crystal & space group & theory & cell volume [Å³] & number of formula units Z \\
\hline
LuWO$_{4}$ & Cmmm & HSE06 & 150.5 & 2 \\